DFT results

trigonal AlB2P3 (space group P3m1, #156) was studied in PBEsol+D3(BJ), where its volume equals 14 Å³/atom.
Within r2SCAN+D4, tetragonal Au2Zr (space group I4/mmm, #139) is found to have a volume of 19 Å³/atom.
orthorhombic Rh3Mg2Si (space group Cmmm, #65) was studied in r2SCAN meta-GGA, where its volume equals 14 Å³/atom.
Within PET-OMAD-S (machine-learned potential), trigonal Al6CuIr2 (space group P-3m1, #164) is found to have a volume of 16 Å³/atom.